| compound | symmetry | case | method | remark | result |
|---|---|---|---|---|---|
| NaLiWO4 | R3 | - | DFT-HSE06 | doubtful: it includes the strain energy of another functional's geometry | excess enthalpy over a mechanical mixture of R-3 Li2WO4 and R-3 Na2WO4 1.620 meV per atom |
| Rb2Pd3Se4 | Fddd | nitrogen replacing selenium (N_Se), at the defect's most favorable μ limit | r2SCAN+rVV10 with HSE06 band edges | - | ΔEf(q = +1) with the Fermi energy at the VBM 3.13 eV; ΔEf(q = 0) with the Fermi energy at the VBM 3.19 eV; ΔEf(q = -1) with the Fermi energy at the VBM 4.18 eV |
| Tl3NbSe3S | R3m | - | r2SCAN shifted to the HSE06 gap + SOC | - | long-wavelength refractive index 2.84; electronic part of the relative permittivity (εel) 8.08; refractive index n (λ = 589 nm) 3.25; Δn(λ → ∞) 0.016; birefringence (λ = 589 nm) 0.008; photon energy at which the direct absorption coefficient reaches 1 μm⁻¹ 2.45 eV |
| Sr2IrN | I-42d | - | r2SCAN+rVV10 | - | reflectance at 450 nm 37 %; reflectance at 550 nm 43 %; reflectance at 633 nm 44 %; reflectance at 650 nm 44 % |
| La(CN2)F | Cmcm | (010) surface, ending in F over La, 2 N and 2 C, from the bulk band edges | DFT-HSE06 | - | surface ionization potential 6.8 eV |
| Hf2TiTe6 | P-3m1 | +2% biaxial strain parallel to (0001) | optB88-vdW | - | average DOS within approximately ±0.2 eV of the Fermi level 0.387 states/eV per atom |
| Ti2Co2Pt | Cmcm | - | DFT-r2SCAN | - | distance between the nearest titanium and cobalt atoms 2.40 Å; distance between the nearest titanium and platinum atoms 2.71 Å |
| MgScCuZn | P4/nmm | - | PET-MAD-S 1.6 (machine-learned potential) | - | V/N 17 Å^3/atom |
| Ca2N | R-3m | - | DFT-r2SCAN | - | phonon-limited resistivity along the most conductive direction at 300 K 6.67 micro-ohm cm |
| Cs2Sr2PuO6 | C2/m | - | r2SCAN+U | - | 2p orbital population per O atom (occupied states) 4.9; occupied O 2p band center relative to the valence band maximum -2.18 eV |
| BaCu2SnSe3S | P1 | - | r2SCAN+rVV10 | - | mean Bader charge on barium atoms 1.49 e; mean Bader charge on copper atoms 0.39 e; mean Bader charge on tin atoms 1.29 e; mean Bader charge on selenium atoms -0.86 e; mean Bader charge on sulfur atoms -0.99 e |
| largely disordered BeTa on amorphous Al2O3 with 7 O/nm² between them | - | - | r2SCAN with HSE06 band edges | a learned potential made the glass; doubtful | p-type SBH 4.614 eV |
| Bi7Nb3O18 | P1 | - | DFT-HSE06 | - | theoretical band gap Eg 3.3 eV |
| Cs2Bi2PaTe6 | C2/m | - | r2SCAN+rVV10 | - | modulus of the Pa atomic spin moment with SO coupling 0.98 μ_B |
| a-Al0.66Hf0.24Y0.1O1.62 | - | - | r2SCAN+rVV10 | a learned potential made the glass; this method failed its lab check; its conductivities tend to be low | vibrational thermal conductivity at 100 K in the Allen–Feldman model 0.411 W/(m·K); vibrational thermal conductivity at 150 K in the Allen–Feldman model 0.620 W/(m·K); vibrational thermal conductivity at 200 K in the Allen–Feldman model 0.785 W/(m·K); vibrational thermal conductivity at 250 K in the Allen–Feldman model 0.909 W/(m·K); vibrational thermal conductivity at 400 K in the Allen–Feldman model 1.12 W/(m·K); vibrational thermal conductivity at 500 K in the Allen–Feldman model 1.19 W/(m·K) |
| Cr7Ge | Pm-3 | +2% biaxial strain parallel to (111) | HISS | - | average DOS within approximately ±0.2 eV of the Fermi level 0.469 states/eV per atom; energy difference ΔE with respect to the unstrained lattice 5.411 meV per atom; mean in-plane normal stress in the tension-positive convention 3.767 GPa |